Within r2SCAN meta-GGA, the barium scandium niobium oxide Ba₄ScNb₃O₁₂ [Im3̄m, No. 229] is found to have a hydrostatic bulk modulus of 170 GPa. TiCuZn₆ intermetallic [P4/mmm, No. 123] was studied in r2SCAN meta-GGA, where its hydrostatic bulk modulus equals 112 GPa. Within r2SCAN meta-GGA, zavaritskite (BiOF) is found to have a hydrostatic bulk modulus of 101 GPa. Ti₂CrCu intermetallic [P4/mmm, No. 123] was studied in r2SCAN meta-GGA, where its hydrostatic bulk modulus equals 90.0 GPa. CrAsSe₄ [C2/m, No. 12] was studied in r²SCAN+rVV10, where its hydrostatic bulk modulus equals 23.0 GPa.